{"formula": "amorphous Al62La31Sc7 oxide", "xc": "r²SCAN+rVV10", "remark": "a learned potential made the glass", "mass density ρm [g/cm3]": 4.40}